wolframite-type MgWO4 (space group P2/c, monoclinic), tungsten-site yttrium, sublattice concentration 1/8; PBEsol; total magnetization of the cell 3 μB; maximum spin magnetic moment on a single atom 0.632 μB
monoclinic CeMoBO6 (space group P21/c, monoclinic); r²SCAN+U; elastic modulus c11 168 GPa; elastic modulus c12 37.5 GPa; elastic modulus c13 67.5 GPa; elastic modulus c22 136 GPa; elastic modulus c23 73.1 GPa; elastic modulus c33 166 GPa
tetragonal WO3(001)/scheelite-type CaWO4(001); r²SCAN+rVV10; work of separation per unit area 0.525 J/m^2; shortest interatomic distance across the interface 2.36 angstrom; interfacial dipole -0.655 eV
monoclinic AsB3O6 (space group C2, monoclinic); HSE06+BSE; lowest direct exciton binding energy 1.014 eV; first bright exciton energy EX 5.501 eV; index of refraction n at a wavelength of 589 nm accounting for electron-hole attraction 1.897
SrPdPt2Ga2 (space group P-3m1); r2SCAN; strontium electric field gradient (Vzz) -4.92 ×10²¹ V/m²; EFG asymmetry parameter η at the Sr site 0.00; unsigned quadrupole coupling constant (QCC) of Sr 36.3 MHz; highest NQR transition frequency for Sr 6.05 MHz; EFG asymmetry parameter η at the Pd site 0.00
tetragonal ordered Cd0.5Zn0.5Se (space group I-42d, tetragonal), cadmium-site lithium; r²SCAN+rVV10 with HSE06 band edges; (-1/0) charge transition level above the VBM 0.07 eV; (-1/0) charge transition level below the CBM 1.83 eV
monoclinic Ca2HfZrN4 (space group P2/m, monoclinic), for T = 600 K; r2SCAN; frequency at 50% cumulative lattice thermal conductivity 106 cm^-1; frequency at 90% cumulative lattice thermal conductivity 328 cm^-1
RbAgUS3 (space group Cmcm), (010) surface, ending in Rb over 2 S, from the bulk band edges; r²SCAN+rVV10; surface electron affinity (EA) 2.1 eV